Computed values

Q: What does r2SCAN meta-GGA give for Sc5Rh (C2/m, #12)?
A: The net magnetic moment is 0.00 μB per formula unit.

Q: What does r2SCAN+rVV10 give for VMoNF5 (P4cc, #103)?
A: The net magnetic moment is 1.00 μB/formula unit.

Task: estimate the r2SCAN+D4 result for AuSb4Te7 (P-3m1, #164).
Answer: net moment per formula unit 0.00 μB

Q: What does AM05+SOC give for TiCo2Ga (Fm-3m)?
A: The total magnetic moment is 0.95 μB/formula unit.

Task: estimate the r2SCAN+rVV10 result for CdZn2Te2S (Cmc21, #36).
Answer: net magnetic moment 0.00 μB per formula unit

Task: estimate the DFT (PBEsol) result for LaMg2Ga2 (I4/mmm, #139).
Answer: net magnetic moment 0.00 μB/formula unit

Q: What does HSE06 hybrid DFT give for CsErS2 (R-3m) (remark: other calculations of this phase find no net moment)?
A: The magnetic moment is 3.0 μB per formula unit.

Task: estimate the optB86b-vdW result for YOCl (I4/mmm, #139).
Answer: M_tot per f.u. 0.00 Bohr magnetons

Task: estimate the r2SCAN meta-GGA result for RhPtGa3 (P3m1).
Answer: net magnetic moment 0.00 μB per formula unit

Q: What does r2SCAN meta-GGA give for low-cristobalite AlPO4 (C2221, #20)?
A: The total magnetic moment per formula unit is 0.00 μB.

Q: What does r2SCAN meta-GGA give for Sc8ThGe2S8 (P2/m, #10)?
A: The total spin moment is 0.00 μB per formula unit.

Task: estimate the r2SCAN meta-GGA result for DyPdTl (P-62m, #189) (remark: 4f moments left out).
Answer: total magnetic moment 0.00 μB per formula unit

Q: What does optB86b-vdW give for SnGe2As3 (P-3m1)?
A: The net moment per formula unit is 0.00 μB.

Q: What does r2SCAN+rVV10 give for LiMgSb (P42/mmc, #131)?
A: The net magnetic moment is 0.00 μB per formula unit.

Task: estimate the r2SCAN+U result for Cu11O2(AsO4)6 (P-1, #2) (remark: the magnetic order is undecided).
Answer: net magnetic moment 5.00 μB/formula unit

Q: What does r2SCAN meta-GGA give for Mn3CoP4 (Pm)?
A: The total spin moment is 0.00 μB per formula unit.

Task: estimate the r2SCAN+rVV10 result for BiSc2Se5 (C2/m, #12).
Answer: total spin moment per formula unit 0.00 μB

Task: estimate the r2SCAN meta-GGA result for SrMgPF (P63mc, #186).
Answer: total spin moment per formula unit 0.00 μB

Task: estimate the HISS result for Co5Al4Si (P4/mmm, #123).
Answer: net magnetic moment 2.62 μB per formula unit

Task: estimate the r2SCAN meta-GGA result for Eu3S2F4 (I4/mmm, #139).
Answer: total spin moment 19.00 μB/formula unit

Task: estimate the r2SCAN meta-GGA result for Zr5O3 (Imm2, #44).
Answer: net moment 0.00 μB/formula unit

Task: estimate the r2SCAN+rVV10 result for VAu5BeSb3 (Pm).
Answer: total magnetic moment 0.00 μB per formula unit

Task: estimate the r2SCAN+D4 result for GaF3 (R-3).
Answer: total magnetic moment per formula unit 0.00 μB

Q: What does r2SCAN+U+rVV10 give for V3OF11 (Pc, #7)?
A: The net magnetic moment is 0.00 μB per formula unit.

Task: estimate the DFT-LDA result for Fe2MnNi9 (Cmmm, #65) (remark: another spin order may be lower).
Answer: net magnetic moment 14.04 μB/formula unit

Q: What does r2SCAN+U+rVV10 give for RbInVBr6 (P-31c)?
A: The magnetic moment is 0.00 μB/formula unit.

Task: estimate the r2SCAN meta-GGA result for NaMnGaF6 (P-31c) (remark: another spin order may be lower).
Answer: total magnetic moment 5.00 μB/formula unit

Task: estimate the r2SCANh result for YHfO3F (Fd-3m, #227).
Answer: net moment per formula unit 0.00 μB

Q: What does MS-B86bl give for VH4O2ICl (Cm, #8) (remark: not the ground state; doubtful: it relaxed to a cell whose proportions differ from the given one's by over 8%)?
A: The M_tot per f.u. is 3.00 Bohr magnetons.

Task: estimate the LDA+U result for CaMnBr6 (C2, #5) (remark: another spin order may be lower).
Answer: magnetic moment 3.00 μB/formula unit

Task: estimate the HSE06 hybrid DFT result for MnFe2Co3 (P4/mmm, #123).
Answer: net magnetic moment 14.12 μB per formula unit

Q: What does PBEsol+SOC give for Ni3In (Pm-3m, #221)?
A: The total magnetic moment per formula unit is 0.71 μB.